Simulation summary

1. KRbSe5 in Cm: GGA-PBEsol minimum optical phonon frequency ω_min at the Γ point (imaginary modes negative) 49.55 1/cm
2. Bi2MgTe4 in R-3m: LDA me* 0.10 m0
3. LuYRbF7 in Amm2: GGA-PBEsol minimum optical phonon frequency ω_min at the Γ point (imaginary modes negative) 51.16 1/cm, mean high-frequency relative permittivity 2.246, static refractive index n(0) averaged over directions 1.498
4. C12H8Ca2O6 in P21/c, (001) face, outermost layer H2O (out of C2H2O), subsurface CaC2H, C, 2 C (out of C2H2O) and CO2, from the bulk band edges: r²SCAN+rVV10 valence band maximum below the vacuum level 5.81 eV
5. Sr4In5Ge2 in P2/m: r²SCAN reflectivity at 450 nm 53 %, reflectivity at 550 nm 50 %, reflectivity at 633 nm 47 %, reflectivity at 650 nm 47 %
6. GaAg7 in Fm-3m: r²SCAN real part of the relative permittivity at 633 nm -21, ε2 at 633 nm 8.6
7. NiCu4Se4 in I-42m: r²SCAN Cu 3d contribution to N(EF) in states per eV per Cu atom 0.31, Ni 3d contribution to N(EF) in states per eV per Ni atom 1.47, Se 4p contribution to N(EF) in states per eV per Se atom 0.58
8. CaB2F8 in R-3: r²SCAN+rVV10 shifted to the HSE06 gap refractive index in the long-wavelength limit 1.39, high-frequency dielectric constant 1.92, refractive index n (λ = 589 nm) 1.39, long-wavelength birefringence 0.003, birefringence (λ = 589 nm) 0.003, Abbe number (νd) 150; vs experimental value: CaB2F8 (Pbca): refractive index = 1.36 (single crystal, at 589 nm, middle principal value), size of the birefringence = 0.002 (single crystal, at 589 nm)
9. In3MgON3 in Pmc21, (010) face: r²SCAN+rVV10 surface energy per unit area 1.38 J/m2
10. W5V3 in Im-3m, -1.5% equibiaxial strain in (110): GGA-PBEsol (remark: without LO-TO splitting) highest-frequency Γ mode without LO–TO splitting 318 1/cm
11. YP5O14 in C2/c, at 300 K: r²SCAN third-order force as a percentage of the second-order force for classical thermal displacements 13, four-phonon percentage of the total scattering rate of heat-carrying phonons 25, 100 × κC/(κP + κC) 38
12. C17H14N4OS in P-1: r²SCAN+rVV10 me* 3.80 m0
13. junction between β-Al1.25In0.25Ga0.5O3 and β-Al0.25In0.25Ga1.5O3, (001) orientation, at the in-plane lattice constant of β-Al1.25In0.25Ga0.5O3: a dielectric-dependent hybrid + SOC (remark: this method failed a lab check: barrier for holes) barrier height for holes going from β-Al1.25In0.25Ga0.5O3 to β-Al0.25In0.25Ga1.5O3 -0.194 eV
14. CaTl2O2 in R-3m: r²SCAN+rVV10 heat capacity per unit mass at constant volume and 298 K 0.236 J/g·K
15. Ra2PbCeO6 in R-3: r²SCAN r2SCAN band gap without spin-orbit coupling 2.50 eV
16. AgPdMgGe in F-43m: r²SCAN lightness in the CIE L*a*b* color space 75, redness (a*) -2, colour coordinate b* -4, colour coordinate C* (CIELAB) 4
17. Sn5Ge3O8 in P4mm, +0.75% biaxial strain in the (001) plane: rev-vdW-DF2 me* 0.28 m0
18. VSn2Sr3O9 in C2/m: r²SCAN+U zz component of the Sn electric-field-gradient tensor in its principal axis system 3.42 ×10²¹ V/m², asymmetry parameter of the electric field gradient at Sn 0.13, zz component of the V electric-field-gradient tensor in its principal axis system 3.82 ×10²¹ V/m², asymmetry parameter of the electric field gradient at V 0.04, magnitude of the V quadrupole coupling constant 4.80 MHz, highest nuclear quadrupole resonance frequency of vanadium 1.03 MHz
19. InGaSSe in R3m, -2% biaxial strain in the (0001) plane: vdW-DF-cx strain energy 6.048 meV per atom, mean in-plane stress σ∥ (positive = tensile) -1.976 GPa
20. Hf4Ru3Ir in I4/mmm: r²SCAN average interband ε₂ between 800 and 2500 nm 26
21. BaAl2O7B2 in R32: r²SCAN average net Bader charge per Ba atom 1.68 e, average net Bader charge per Al atom 2.59 e, average net Bader charge per B atom 2.43 e, average net Bader charge per O atom -1.67 e
22. VO5As in Pnma: r²SCAN per-atom electron population of the occupied O(2p) states 4.8, centroid of the occupied O 2p PDOS (E_VBM = 0) -2.50 eV
23. Ag(NH3)I in P21/m: r²SCAN+rVV10 first-neighbor distance r(N–H) 1.02 angstrom, first-neighbor distance r(Ag–N) 2.22 angstrom, first-neighbor distance r(Ag–I) 2.72 angstrom
24. TiAgCsF6 in P312: r²SCAN energy separation between the two highest valence bands 0.00 eV